First-principles data

r2SCAN gives wurtzite MgTe an energy relative to the R3m structure of -0.48 meV/atom.